ZnHgRbF6 [C2/m]; r²SCAN; Hg-5d N(EF) per eV per Hg atom: 0.55; Zn-3d N(EF) per eV per Zn atom: 0.26; F-2p N(EF) per eV per F atom: 0.26
Al2ZnPd8 [Immm]; r²SCAN; Pd-4d N(EF) per eV per Pd atom: 0.33; Zn-3d N(EF) per eV per Zn atom: 0.010; Al-3p N(EF) per eV per Al atom: 0.32
HgPd3H [Pm-3m]; r²SCAN; Pd-4d N(EF) per eV per Pd atom: 0.74; Hg-5d N(EF) per eV per Hg atom: 0.051; H-1s N(EF) per eV per H atom: 0.10
SnPdDy [Pnma]; r²SCAN; Dy-5d N(EF) per eV per Dy atom: 0.56; Pd-4d N(EF) per eV per Pd atom: 0.21; Sn-5s N(EF) per eV per Sn atom: 0.022; Sn-5p N(EF) per eV per Sn atom: 0.43
SrRh2Zn2B [P4/mmm]; r²SCAN; Sr-4d N(EF) per eV per Sr atom: 0.87; Rh-4d N(EF) per eV per Rh atom: 0.28; Zn-3d N(EF) per eV per Zn atom: 0.009; B-2p N(EF) per eV per B atom: 0.29
SrAu12Al6 [R-3m]; r²SCAN; Sr-4d N(EF) per eV per Sr atom: 0.37; Au-5d N(EF) per eV per Au atom: 0.080; Al-3p N(EF) per eV per Al atom: 0.34
Sn6SbAs2Te3 [C2/m]; r2SCAN+rVV10; Sn-5s N(EF) per eV per Sn atom: 0.22; Sn-5p N(EF) per eV per Sn atom: 0.23; Sb-5s N(EF) per eV per Sb atom: 0.028; Sb-5p N(EF) per eV per Sb atom: 0.76; As-4s N(EF) per eV per As atom: 0.026; As-4p N(EF) per eV per As atom: 0.49
In3Mg4 [Immm]; r²SCAN; In-5s N(EF) per eV per In atom: 0.12; In-5p N(EF) per eV per In atom: 0.43